Computed values

Q: What does AMSET without the carriers' screening of phonons (r2SCAN's bands fitted to HSE06's, with spin-orbit coupling) give for ordered Mg$_{0.2}$Zn$_{0.8}$Se [P3m1]?
A: The electron mobility at 900 K (AMSET) is 68 cm²/(V s), the AMSET power factor at 900 K and optimal electron doping is 3.9 μW/(cm K²), the AMSET thermopower at n = 10¹⁹ cm⁻³ and T = 900 K is -202 μV/K, the zT_max (n-type, 900 K, assumed κ$_{lat}$) is 0.27, the μ$_{e}$ (AMSET, 900 K, second-best axis) is 74 cm²/(V s) and the polar optical phonon scattering rate of electrons in the pure crystal at 900 K is 132.5 per ps.

Q: What does AMSET without the carriers' screening of phonons (r2SCAN's bands fitted to HSE06's, with spin-orbit coupling) give for AgInSiTe4 [I-4] (temperature: 900, bands: hse06, carriers: electrons, doping: 19)?
A: The electron mobility at 900 K (AMSET) is 21 cm²/(V s), the μ$_{e}$ (AMSET, 900 K, second-best axis) is 24 cm²/(V s), the ratio of POP to total scattering rate for electrons in the pristine crystal at T = 900 K is 87 %, the polar optical phonon scattering rate of electrons in the pure crystal at 900 K is 121.7 per ps, the electron drift mobility μ computed using AMSET at a carrier density of 10¹⁹ cm⁻³ and 900 K is 18 cm²/(V s) and the electrical conductivity σ calculated with AMSET for 10¹⁹ cm⁻³ electron doping at 900 K is 29 S/cm.

Task: estimate the AMSET without the carriers' screening of phonons (r2SCAN's bands fitted to HSE06's, with spin-orbit coupling) result for Cd$_{2}$Se$_{3}$Zn [Imm2].
Answer: electron mobility at 900 K (AMSET) 95 cm²/(V s), AMSET power factor at 900 K and optimal electron doping 4.8 μW/(cm K²), AMSET thermopower at n = 10¹⁹ cm⁻³ and T = 900 K -189 μV/K, zT_max (n-type, 900 K, assumed κ$_{lat}$) 0.33, μ$_{e}$ (AMSET, 900 K, second-best axis) 96 cm²/(V s) and polar optical phonon scattering rate of electrons in the pure crystal at 900 K 121.9 per ps